{"compound": "InGa2P3", "space_group": "I-4m2", "method": "GFN1-xTB (tight binding)", "volume of the conventional unit cell [Å³]": 281.0, "number of atoms in the cell": 12}
{"compound": "InSbO2", "space_group": "R-3m", "method": "AM05", "cell volume (hexagonal axes) [Å³]": 191.5, "number of atoms in the cell": 12}
{"compound": "K3Li5S4", "space_group": "P-43m", "method": "PET-OMAD-S (machine-learned potential)", "volume of the unit cell [Å³]": 270.9, "number of formula units Z": 1}
{"compound": "GaAl4As5", "space_group": "I-4m2", "method": "HSE06", "volume of the unit cell [Å³]": 456.7, "number of formula units Z": 2}
{"compound": "Zn6S2SeTe3", "space_group": "P3m1", "method": "r²SCAN", "conventional cell volume (12 atoms) [Å³]": 293.8}
{"compound": "Zr4NiCu", "space_group": "I422", "method": "PBEsol", "cell volume [Å³]": 215.9, "number of formula units Z": 2}
{"compound": "hexagonal antiperovskite Ba3NBi", "method": "PET-OMat-S+D3(BJ) (machine-learned potential)", "unit cell volume (10 atoms) [Å³]": 341.1}
{"compound": "H4NBr phase IV", "method": "PET-OMAD-S+D3(BJ) (machine-learned potential)", "unit cell volume [Å³]": 59.87, "number of formula units Z": 1}
{"compound": "Hf5VRu4", "space_group": "P4/mmm", "method": "PET-OMat-S (machine-learned potential)", "remark": "not the ground state", "volume of the conventional unit cell [Å³]": 172.4, "number of atoms in the cell": 10}
{"compound": "ScFe6Ge6", "space_group": "Cmcm", "method": "r²SCAN", "cell volume V [Å³]": 719.7, "number of formula units Z": 4}
{"compound": "CuAuAl2Se4", "space_group": "I-4", "method": "HSE06", "volume of the conventional unit cell (16 atoms) [Å³]": 368.6}
{"compound": "Mo2S3Se", "space_group": "P-3m1", "method": "PBE+D3(BJ)", "unit-cell volume [Å³]": 214.2, "number of atoms in the cell": 12}
{"compound": "PbCdS2", "space_group": "Amm2", "method": "rev-vdW-DF2", "unit cell volume [Å³]": 191.1, "number of atoms in the cell": 8, "volume per atom [Å³]": 23.88}
{"compound": "CaAg4Zn2", "space_group": "I4/mmm", "method": "MACE-MPA-0 (machine-learned potential)", "volume of the conventional unit cell [Å³]": 267.0, "number of formula units Z": 2, "volume per atom [Å³]": 19.07}
{"compound": "Rb3TlO3", "space_group": "C2/m", "method": "r²SCAN", "unit cell volume [Å³]": 637.6, "number of atoms in the cell": 28}
{"compound": "BaSr2(PO4)2", "space_group": "R-3m", "method": "HSE06", "cell volume (hexagonal axes, Z = 3) [Å³]": 524.2}